Computed values

Q: What does revPBE give for beta-copper(I) chloride?
A: The volume of the unit cell (4 atoms) is 84.36 Å³.

Task: estimate the r2SCAN meta-GGA result for Cu2S (Pn-3m).
Answer: volume of the unit cell 118.4 Å³ and number of atoms in the cell 6